First-principles data

- CaCl2-type PtO2, nitrogen-for-oxygen substitution: r²SCAN with HSE06 band edges unpaired electrons (charge +1) 0.00, unpaired electrons (charge 0) 1, unpaired electrons (charge -1) 0.00